Computed values

β-Si3N4 (P6_3/m, no. 176), Sb substituting for Si (Sb_Si) by the study of a defect in HSE06 (with r2SCAN's lattice and size correction) -> donor level below the CBM (HSE06) 2.83 eV, HSE06 defect acceptor level above the VBM 2.94 eV, HSE06 trap depth of the deepest defect level, relative to the nearest band edge 2.83 eV